DFT results

hexagonal MgFe6Sn6 in P6/mmm, No. 191 by r²SCAN -> unit-cell volume 223.3 Å³, number of formula units Z 1
tetragonal GeSe2 in I-42d, No. 122 by PBEsol -> unit-cell volume 321.1 Å³, number of formula units Z 4